amorphous FeNiB (atomic ratio Fe:Ni:B = 70:5:25) was studied in DFT-r2SCAN (remark: a learned potential made the glass), where its vibrational entropy at 300 K equals 2.87 k_B per atom and its vibrational zero-point energy equals 51.6 meV/atom.
Within r2SCAN+rVV10, amorphous GeSiTeSe (atomic ratio Ge:Si:Te:Se = 12:21:38:29) (remark: a learned potential made the glass) is found to have a vibrational entropy at 300 K of 4.85 k_B per atom and a vibrational zero-point energy of 31.0 meV/atom.
Within r2SCAN+rVV10, amorphous Si79B21 oxynitride with 20% N (remark: a learned potential made the glass; the cells have voids) is found to have a vibrational entropy at 300 K of 1.53 k_B per atom and a vibrational zero-point energy of 111 meV/atom.
amorphous silicon (2.285 g/cc) was studied in r2SCAN+rVV10 (remark: a learned potential made the glass), where its vibrational entropy at 300 K equals 2.49 k_B per atom and its vibrational zero-point energy equals 58.2 meV/atom.
Within r2SCAN+rVV10, amorphous Ti–Pb–O (28.6 at.% Ti, 7.1 at.% Pb and 64.3 at.% O) (remark: a learned potential made the glass) is found to have a vibrational entropy at 300 K of 2.39 k_B per atom and a vibrational zero-point energy of 69.3 meV/atom.
Within r2SCAN+rVV10, amorphous GeSbPSe (atomic ratio Ge:Sb:P:Se = 23:31:7:39) (remark: a learned potential made the glass) is found to have a vibrational entropy at 300 K of 4.99 k_B per atom and a vibrational zero-point energy of 25.5 meV/atom.
Within r2SCAN+rVV10, amorphous GeTeS (atomic ratio Ge:Te:S = 5:47:48) (remark: a learned potential made the glass) is found to have a vibrational entropy at 300 K of 4.94 k_B per atom and a vibrational zero-point energy of 29.1 meV/atom.
amorphous SiAsSe (atomic ratio Si:As:Se = 20:44:36) was studied in r2SCAN+rVV10 (remark: a learned potential made the glass), where its vibrational entropy at 300 K equals 4.29 k_B per atom and its vibrational zero-point energy equals 35.1 meV/atom.
Within r2SCAN+rVV10, amorphous Hf64Al36 oxide (remark: a learned potential made the glass) is found to have a vibrational entropy at 300 K of 2.18 k_B per atom and a vibrational zero-point energy of 75.0 meV/atom.
Within r2SCAN+rVV10, amorphous In–Ga–Zn–O (20.2 at.% In, 11.8 at.% Ga, 10.1 at.% Zn and 58 at.% O) (remark: a learned potential made the glass) is found to have a vibrational entropy at 300 K of 2.65 k_B per atom and a vibrational zero-point energy of 62.4 meV/atom.
amorphous Al60Ba40 oxide was studied in r2SCAN+rVV10 (remark: a learned potential made the glass), where its vibrational entropy at 300 K equals 2.55 k_B per atom and its vibrational zero-point energy equals 72.9 meV/atom.
Within r2SCAN+rVV10, amorphous SiN<sub>0.953</sub> (3.1 g/cc) (remark: a learned potential made the glass) is found to have a vibrational entropy at 300 K of 1.34 k_B per atom and a vibrational zero-point energy of 104 meV/atom.
Within r2SCAN+rVV10, an amorphous solid of 5.0% Ga, 20.0% Ge, 75.0% Se by atoms (remark: a learned potential made the glass) is found to have a vibrational entropy at 300 K of 4.90 k_B per atom and a vibrational zero-point energy of 27.7 meV/atom.
Within r2SCAN+rVV10, amorphous SiTeSe (atomic ratio Si:Te:Se = 17:56:27) (remark: a learned potential made the glass) is found to have a vibrational entropy at 300 K of 5.32 k_B per atom and a vibrational zero-point energy of 26.9 meV/atom.
amorphous Hf–La–O–N (25.1 at.% Hf, 15.4 at.% La, 31.5 at.% O and 27.9 at.% N) was studied in r2SCAN+rVV10 (remark: a learned potential made the glass), where its vibrational entropy at 300 K equals 2.85 k_B per atom and its vibrational zero-point energy equals 59.9 meV/atom.
Within DFT-r2SCAN, amorphous Fe73Co15B12 (remark: a learned potential made the glass; some cells are partly ordered) is found to have a vibrational entropy at 300 K of 3.14 k_B per atom and a vibrational zero-point energy of 45.0 meV/atom.
Within r2SCAN+rVV10, amorphous Ta–Ti–Ge–Hf–O (20.1 at.% Ta, 3.9 at.% Ti, 3.6 at.% Ge, 2.4 at.% Hf and 70 at.% O) (remark: a learned potential made the glass) is found to have a vibrational entropy at 300 K of 2.37 k_B per atom and a vibrational zero-point energy of 73.0 meV/atom.
Within r2SCAN+rVV10, amorphous Al–Si–Y–O (17 at.% Al, 11.3 at.% Si, 9.4 at.% Y and 62.3 at.% O) (remark: a learned potential made the glass) is found to have a vibrational entropy at 300 K of 1.86 k_B per atom and a vibrational zero-point energy of 88.3 meV/atom.
amorphous Sn–Al–O (22.1 at.% Sn, 13.5 at.% Al and 64.4 at.% O) was studied in r2SCAN+rVV10 (remark: a learned potential made the glass), where its vibrational entropy at 300 K equals 2.06 k_B per atom and its vibrational zero-point energy equals 76.7 meV/atom.
amorphous GeTeSe (atomic ratio Ge:Te:Se = 5:80:15) was studied in r2SCAN+rVV10 (remark: a learned potential made the glass), where its vibrational entropy at 300 K equals 6.06 k_B per atom and its vibrational zero-point energy equals 17.8 meV/atom.
amorphous Si–Mg–O–N (32.3 at.% Si, 6.2 at.% Mg, 43.1 at.% O and 18.5 at.% N) was studied in r2SCAN+rVV10 (remark: a learned potential made the glass), where its vibrational entropy at 300 K equals 1.53 k_B per atom and its vibrational zero-point energy equals 103 meV/atom.
amorphous Hf–Ta–Ba–O (19.8 at.% Hf, 10.1 at.% Ta, 2.6 at.% Ba and 67.5 at.% O) was studied in r2SCAN+rVV10 (remark: a learned potential made the glass), where its vibrational entropy at 300 K equals 2.49 k_B per atom and its vibrational zero-point energy equals 68.2 meV/atom.
amorphous La–Zr–Ta–O (13.9 at.% La, 10.2 at.% Zr, 9.9 at.% Ta and 66 at.% O) was studied in r2SCAN+rVV10 (remark: a learned potential made the glass), where its vibrational entropy at 300 K equals 2.62 k_B per atom and its vibrational zero-point energy equals 63.1 meV/atom.
Within r2SCAN+rVV10, amorphous Si–K–Na–O (25.3 at.% Si, 12.4 at.% K, 3.7 at.% Na and 58.6 at.% O) (remark: a learned potential made the glass) is found to have a vibrational entropy at 300 K of 2.30 k_B per atom and a vibrational zero-point energy of 87.6 meV/atom.
amorphous In65Ga35 oxide was studied in r2SCAN+rVV10 (remark: a learned potential made the glass), where its vibrational entropy at 300 K equals 2.59 k_B per atom and its vibrational zero-point energy equals 63.6 meV/atom.
amorphous MoZnAlB (atomic ratio Mo:Zn:Al:B = 44:18:12:26) was studied in DFT-r2SCAN (remark: a learned potential made the glass), where its vibrational entropy at 300 K equals 3.03 k_B per atom and its vibrational zero-point energy equals 52.1 meV/atom.
amorphous La–Hf–Si–O (16.6 at.% La, 13 at.% Hf, 6.5 at.% Si and 63.9 at.% O) was studied in r2SCAN+rVV10 (remark: a learned potential made the glass), where its vibrational entropy at 300 K equals 2.63 k_B per atom and its vibrational zero-point energy equals 66.6 meV/atom.
amorphous CoBC (atomic ratio Co:B:C = 75:19:6) was studied in DFT-r2SCAN (remark: a learned potential made the glass), where its vibrational entropy at 300 K equals 2.91 k_B per atom and its vibrational zero-point energy equals 52.2 meV/atom.
Within r2SCAN+rVV10, amorphous Si–Al–O–N (24.9 at.% Si, 14.6 at.% Al, 38.1 at.% O and 22.4 at.% N) (remark: a learned potential made the glass) is found to have a vibrational entropy at 300 K of 1.46 k_B per atom and a vibrational zero-point energy of 103 meV/atom.
Within r2SCAN+rVV10, amorphous Zn–Ge–Si–O (34.5 at.% Zn, 5.8 at.% Ge, 4.5 at.% Si and 55.2 at.% O) (remark: a learned potential made the glass) is found to have a vibrational entropy at 300 K of 2.59 k_B per atom and a vibrational zero-point energy of 67.3 meV/atom.
amorphous Si46Te31S23 was studied in r2SCAN+rVV10 (remark: a learned potential made the glass), where its vibrational entropy at 300 K equals 3.79 k_B per atom and its vibrational zero-point energy equals 44.3 meV/atom.
amorphous Si:H (88 at.% Si and 12 at.% H, 2.099 g/cc) was studied in r2SCAN+rVV10 (remark: a learned potential made the glass), where its vibrational entropy at 300 K equals 2.31 k_B per atom and its vibrational zero-point energy equals 75.3 meV/atom.